First-principles data

ilmenite-type magnesium metastannate (No. 148)
functional: r2SCAN
atomic volume: 11.3 Å3/atom

monoclinic Mn2 Rh1 S4 (No. 12)
functional: r2SCAN
ΔEf: -0.81 eV atom⁻¹

monoclinic As1 Sc3 Te3 (No. 11)
functional: Meep, on r2SCAN+rVV10
polarization extinction ratio (PER) of the wire grid at 365 nm: 23.2 dB
wire-grid polarizer transmittance at 365 nm: 67 %

trigonal Al5 As6 In1 (No. 162)
functional: PBEsol
N(E) within ~0.4 eV of EF: 0.320 states/eV per atom